DFT results

DFT (PBE) predicts that hexagonal lanthanum(III) bromide has a unit-cell volume (Z = 2) of 258.0 Å³.
r2SCAN meta-GGA gives Pt4AlGe3 [Cm] a volume of the conventional unit cell of 268.0 Å³ and a number of atoms in the cell of 16.
DFT (PBEsol) gives TaRhGa [Pnma] a unit cell volume (12 atoms) of 182.6 Å³.
PET-MAD-S 1.6+D3(BJ) (machine-learned potential) gives Cd10Se8TeS [C222] a cell volume V of 1142 Å³ and a number of formula units Z of 2.